* orthorhombic Ga2Mg6Zn (Immm): r²SCAN Re(ε) at 633 nm 3.7, absorptive part ε_2 of the complex permittivity for 633 nm light 4.3
* monoclinic AsN2S2Y6 (C2/m): r²SCAN Re(ε) at 633 nm -0.28, absorptive part ε_2 of the complex permittivity for 633 nm light 7.3
* tetragonal Ru2SnU2 (P4/mbm): r²SCAN Re(ε) at 633 nm 2.5, absorptive part ε_2 of the complex permittivity for 633 nm light 33
* tetragonal La2Sb (I4/mmm): r2SCAN+rVV10 Re(ε) at 633 nm 2.3, absorptive part ε_2 of the complex permittivity for 633 nm light 12